DFT results

| Formula | Space group | System | Theory | Result |
|---|---|---|---|---|
| orthorhombic CCoIrMgRu | Pmmm | periodic 3/3 multilayer | PBEsol | V/N 12.2 Å3/atom |
| hexagonal AuPt$_2$Y$_3$Zn$_3$ | P$\bar{6}$2m | - | r²SCAN | V/N 19.8 Å3/atom |
| cubic Ce$_2$O$_3$ | Ia$\bar{3}$ | - | r²SCAN+U shifted to the HSE06 gap | α at 589 nm (direct transitions only) 0.00 per μm; maximum theoretical PV efficiency for a 0.5-micrometer-thick absorber (direct absorption only) 8.8 % |
| In2Se3-tet/hafnium nitride bromide heterobilayer | - | - | HSE06 with r²SCAN's spin-orbit shift | theoretical band gap of HfNBr 2.97 eV; theoretical band gap of In$_2$Se$_3$-tet 1.50 eV |
| orthorhombic CoZr$_3$ | Pnma | - | r²SCAN | unscreened intraband plasma energy 2.14 eV; lowest bare plasma energy over all polarisations 2.04 eV; lowest plasmon energy ħω_pl 16.65 eV; −ε$_1$/ε$_2$ at 633 nm 0.05; total solar absorptance of an opaque surface 39 %; VLT (10 nm film) 18 % |
| trigonal Al$_2$Au$_3$PdZr$_2$ | P3m1 | - | r²SCAN | DOS at E$_F$ with SOC 0.49 per eV per atom |
| monoclinic Au$_2$Cs$_2$K$_2$O | C2/m | - | r²SCAN shifted to the HSE06 gap | long-wavelength index of refraction 2.07; high-frequency dielectric constant 4.29; refractive index at a wavelength of 589 nm 2.41; optical anisotropy Δn in the long-wavelength limit 0.100; birefringence at a wavelength of 589 nm 0.207; photon energy at which the direct absorption coefficient reaches 1 μm⁻¹ 2.16 eV |
| orthorhombic CsRbSbTl | Imm2 | - | r²SCAN shifted to the HSE06 gap + SOC | theoretical E$_{onset}$ − E$_g$ 0.47 eV; photon energy at which the direct absorption coefficient reaches 10 μm⁻¹ 1.22 eV; α at 589 nm (direct transitions only) 21 per μm; maximum theoretical PV efficiency for a 0.5-micrometer-thick absorber (direct absorption only) 1.3 % |